{"compound": "BiSbS", "space_group": "P3m1, no. 156", "method": "r²SCAN+rVV10", "net magnetic moment [μB/formula unit]": 0.00}
{"compound": "LuAgF4", "space_group": "I4/mcm, no. 140", "method": "r²SCAN", "net magnetic moment [μB/formula unit]": 0.00}
{"compound": "Y3PdO6", "space_group": "R-3, no. 148", "method": "r²SCAN", "net magnetic moment [μB/formula unit]": 0.00}
{"compound": "Ba5In3HfTa3O18", "space_group": "P3m1", "method": "r²SCAN", "net magnetic moment [μB/formula unit]": 0.00}
{"compound": "CsNaAu2S2", "space_group": "Cm, no. 8", "method": "r²SCAN+rVV10", "net magnetic moment [μB/formula unit]": 0.00}
{"compound": "CdGd3O", "space_group": "R-3m, no. 166", "method": "LDA+U+SOC", "net magnetic moment [μB/formula unit]": 0.00}
{"compound": "FeRhPt4", "space_group": "P-1, no. 2", "method": "r²SCAN", "net magnetic moment [μB/formula unit]": 6.3}
{"compound": "Ba3Fe2Sc2Nb2As2N6S", "space_group": "I4/mmm, no. 139", "method": "r²SCAN", "net magnetic moment [μB/formula unit]": 0.00}
{"compound": "Pr2BiO2", "space_group": "I4/mmm", "method": "PBEsol", "remark": "other calculations of this phase find no net moment", "net magnetic moment [μB/formula unit]": 3.77}
{"compound": "Pb3SnTe4", "space_group": "P4/mmm", "method": "r²SCAN", "net magnetic moment [μB/formula unit]": 0.00}
{"compound": "A15 Nb3Pb", "method": "r²SCAN+D3", "net magnetic moment [μB/formula unit]": 0.17}
{"compound": "hexagonal Mn5Si3", "method": "LAK", "net magnetic moment [μB/formula unit]": 14.83}